Calculated properties

revPBE run on LuPd3 (space group Pm-3m) finished: conventional cell volume = 70.01 Å³, number of formula units Z = 1
MS2 run on HfNb2Si6 (space group C222) finished: conventional cell volume (18 atoms) = 268.9 Å³